First-principles data

We ran HSE06+D3 on Hg₃SnTe₂F₆ [P3̄m1] and found that its unit cell volume (12 atoms) is 257.4 Å³.
We ran PET-MAD-S 1.6+D3(BJ) (machine-learned potential) on InGa4Sb2P3 [Cm] and found that its unit cell volume is 481.0 Å³ and its number of atoms in the cell is 20.
We ran PET-OMAD-S (machine-learned potential) on SrPd₂As₂ [I4/mmm] and found that its unit cell volume is 194.7 Å³ and its number of atoms in the cell is 10.
We ran PET-OMAD-S (machine-learned potential) on ZrTa6 [R-3] and found that its unit cell volume (hexagonal axes) is 380.6 Å³ and its number of atoms in the cell is 21.
When Tl₂WO₆ [Aea2] is calculated with r²SCAN, the unit cell volume (36 atoms) is 482.8 Å³.
When Rb₃CoO₂ [Pnma] is calculated with r²SCAN, the unit cell volume is 583.0 Å³ and the number of formula units Z is 4.
We ran GGA-PBEsol on SrCaC₂O₆ [R3̄] and found that its unit cell volume (hexagonal axes) is 395.2 Å³, its number of formula units Z is 3 and its volume per atom is 13.17 Å³.
When Zr2RhGe [P21/m] is calculated with r²SCAN, the unit cell volume is 151.3 Å³ and the number of formula units Z is 2.